Simulation summary

Formula  Symmetry  Theory  Remark  Result
spinel ZnGa₂O₄  Fd3̄m  r2SCAN  -  total spin moment 0.00 μB/formula unit
tetragonal AgCr₂BiCl₈  I422  r2SCAN+rVV10  not the ground state  total spin moment per formula unit 8.00 μB
TiNbNi2Si4  P4mm  r2SCAN  -  magnetic moment per formula unit 1.39 μB
tetragonal KPt₄Ga₄  I4/m  r2SCAN+rVV10  -  total magnetic moment 0.00 μB per formula unit
rhombohedral MnHfF₆  R3̄  r2SCAN+U  -  magnetic moment per formula unit 0.00 μB
EuSbO4  P21/c  r2SCAN  the magnetic order is undecided  total magnetic moment 6.0 μB/formula unit
post-perovskite Fe₂O₃  Cmcm  r2SCAN  other calculations of this phase find no net moment  net moment 9.90 μB/formula unit
hexagonal Mg₂Zn₂RuMo₅N₁₀  P6₃/mmc  r2SCAN  the magnetic order is undecided  total magnetic moment per formula unit 0.81 μB
monoclinic Pd₂AlSi  P2₁  r2SCAN  -  total magnetic moment 0.00 μB/formula unit
monoclinic HfTi₅N₄  C2/m  r2SCAN  -  total magnetic moment 0.00 μB/formula unit
tetragonal LaNiNb₂O₇F  P4/mmm  r2SCAN  another spin order may be lower  total magnetic moment 2.00 μB per formula unit
ZrReSi  Pnma  r2SCAN  -  total magnetic moment 0.00 μB per formula unit
hexagonal CeH₃O₃  P6₃/m  HSEsol  another spin order may be lower  total magnetic moment 1.00 μB per formula unit
triclinic Lu₇ZrNiCuGe₆  P1̄  r2SCAN  -  total spin moment 0.00 μB/formula unit
hexagonal Tb₂TiB₆  P6/mmm  PBE  4f moments left out  total magnetic moment 0.00 μB per formula unit
NiTeO3  Pnma  HSEsol  -  total magnetic moment per formula unit 0.00 μB